DFT (PBEsol) run on B6AsSb5 in Cm finished: cell volume V = 412.2 Å³, number of formula units Z = 2
MACE-MPA-0 (machine-learned potential) run on Li4CaPbTa4O14 in Cmmm finished: cell volume V (Z = 2) = 590.8 Å³, volume per atom = 12.31 Å³
DFT-LDA run on GaAlB3N5 in R3m finished: cell volume V (hexagonal axes) = 230.2 Å³, number of formula units Z = 3
HSEsol run on Ba3Zn3SbAs2H3 in R3 finished: cell volume V (hexagonal axes) = 750.9 Å³, number of atoms in the cell = 36
r2SCAN+U run on LaAl3(BO3)4 in R32 finished: cell volume V (hexagonal axes) = 558.6 Å³, number of formula units Z = 3, volume per atom = 9.310 Å³
r2SCAN+rVV10 run on beta-mercury peroxide finished: cell volume V = 174.2 Å³, number of atoms in the cell = 12
DFT (r2SCAN) run on YHf2N3 in I4/mmm finished: cell volume V (Z = 2) = 149.4 Å³
SevenNet-l3i5+D3(BJ) (machine-learned potential) run on HfZrSnS6 in Cm finished: cell volume V (18 atoms) = 396.1 Å³
DFT (r2SCAN) run on Zr5Al2C3 in R-3m finished: cell volume V (hexagonal axes) = 496.7 Å³, number of formula units Z = 3
HSEsol run on Cs2AgCl4 in Cmce finished: cell volume V (Z = 4) = 908.9 Å³
PET-MAD-S 1.6 (machine-learned potential) run on anti-K2NiF4-type Ca4Sb2O finished: cell volume V = 357.9 Å³, number of atoms in the cell = 14
DFT (r2SCAN) run on V2In in I4/mmm finished: cell volume V = 98.10 Å³, number of atoms in the cell = 6, volume per atom = 16.35 Å³